| Formula | Space group | System | Functional | Remark | net magnetization [μ_B/atom] |
|---|---|---|---|---|---|
| Ca2Ce3PuN6 | C2/m | - | r2SCAN meta-GGA | - | 0.50 |
| VCoP2 | #26 | - | r2SCAN meta-GGA | - | 0.00 |
| SrMg2F6 | #162 | - | r2SCAN meta-GGA | - | 0.00 |
| InPuO4 | #65 | - | r2SCAN+U | - | 0.00 |
| Zr2CoN | #63 | - | r2SCAN meta-GGA | - | 0.00 |
| Hf2TeSe2S | #10 | - | r2SCAN meta-GGA | - | 0.00 |
| VMoS4F | #1 | - | r2SCAN+rVV10 | the magnetic order is undecided | 0.10 |
| corundum-type In2O3 | - | - | r2SCANh | - | 0.00 |
| LuCoPO | P4/nmm | - | r2SCAN meta-GGA | - | 0.13 |
| TiV6W | #38 | - | r2SCAN meta-GGA | - | 0.00 |
| La5Co2Ni | I4/mcm | - | r2SCAN meta-GGA | - | 0.00 |
| V2(CN2)N2 | C2/m | - | r2SCAN meta-GGA | - | 0.00 |
| La2YbRhO6 | #14 | - | r2SCAN meta-GGA | - | 0.10 |
| TaFeNiAl | #216 | with the lattice vectors of TaFeIrAl | DFT (PBEsol) | - | 0.36 |
| BaMo3Se3 | P63/m | - | r2SCAN meta-GGA | - | 0.00 |
| PtVS2 | #194 | - | r2SCAN meta-GGA | - | 0.00 |